Nb3MoAl2C2 [P3m1]
functional: WC
density of states within about 0.2 eV of the Fermi energy: 0.386 states/eV per atom